Formula & Symmetry & Case & Theory & Result & measured \\
\hline
CrNbO4 & I41md & - & r2SCAN+U and HSE06 & k²_max (thickness-shear mode) 3.0 %; maximum e$_{31}$,f 1.43 C/m2; maximum energy harvesting figure of merit 4.6 GPa & - \\
SrBaFr$_{2}$F$_{6}$ & No. 225 & +2% biaxial strain in the (111) plane, other dimensions held & DFT-r2SCAN & lowest zone-center optical phonon frequency (negative if imaginary) -55.04 1/cm & - \\
Ta$_{2}$CuTe$_{4}$ & No. 6 & - & DFT-r2SCAN & absorptive part of the interband relative permittivity at 3 eV 10; absorptive part of the interband relative permittivity at 5 eV 12 & - \\
Al$_{4}$Gd$_{4}$O$_{11}$ & No. 1 & 155Gd Mössbauer spectrum & DFT-r2SCAN & ⟨δ⟩ relative to the SmPd$_{3}$ source 0.58 mm/s & - \\
BaCr2O4 & Pmmn & - & DFT-r2SCAN & ρ$_{calc}$ 5.40 g/cm³; E$_{compound}$ − E$_{competing}$ phases -60 meV/atom; atomisation energy per atom 5.54 eV/atom & BaCr2O4 (orthorhombic): density = 4.9 g/cm³ \\
NpLa$_{3}$O$_{8}$ & No. 63 & - & DFT-r2SCAN & hole eff. mass (c direction) 1.7 m_e; hole effective mass along the b axis 4.4 m_e; hole effective mass along a 5.6 m_e & - \\
3C-SiC & F-43m & C on Si's site next to interstitial H & DFT-HSE06 & E$_{bind}$ ((C$_{\mathrm{Si}}$–H$_{\mathrm{i}}$)$^{+1}$ formed from C$_{\mathrm{Si}}^{0}$ + H$_{\mathrm{i}}^{+1}$, energy released on pairing) 1.48 eV; E$_{bind}$ ((C$_{\mathrm{Si}}$–H$_{\mathrm{i}}$)$^{0}$ formed from C$_{\mathrm{Si}}^{0}$ + H$_{\mathrm{i}}^{+1}$ + e⁻, energy released on pairing) 2.23 eV & - \\
C$_{22}$H$_{12}$N$_{2}$O$_{2}$S & No. 2 & at 2 GPa & DSH & computed electronic band gap 1.89 eV & - \\
Hf$_{2}$CdTeO$_{8}$ & No. 65 & - & DFT-r2SCAN & cell volume per atom 12.5 Å^3/atom & - \\
Al$_{3}$IrNiPt & No. 99 & - & v2-sregTM & electronic DOS in a window of about ±0.4 eV centered on the Fermi energy 0.332 states/eV per atom & - \\
Cu$_{2}$RhTi & No. 139 & - & DFT-r2SCAN & NN Cu–Cu separation 2.52 Å; shortest Ti–Rh distance 2.52 Å & - \\
Mn$_{7}$MgO$_{12}$ & No. 205 & - & r2SCAN+U & maximum on-site magnetic moment 3.35 Bohr magnetons; saturation magnetisation μ_0M_s 1.51 T; E(lowest non-FM order) − E(FM) 7.7 meV per magnetic atom & - \\